Simulation summary

According to r2SCAN, V$_{5}$B$_{2}$Sb [No. 140] has a V-3d N(E$_{F}$) per eV per V atom of 0.61, a B-2p N(E$_{F}$) per eV per B atom of 0.043, a Sb-5s N(E$_{F}$) per eV per Sb atom of 0.006 and a Sb-5p N(E$_{F}$) per eV per Sb atom of 0.023.

At the r2SCAN level, MgZrIr [No. 62] shows a Zr-4d N(E$_{F}$) per eV per Zr atom of 0.74 and an Ir-5d N(E$_{F}$) per eV per Ir atom of 0.35.